[r2SCAN+D4] CICl3 [R3m]: unit cell volume (hexagonal axes) = 478.8 Å³, number of atoms in the cell = 15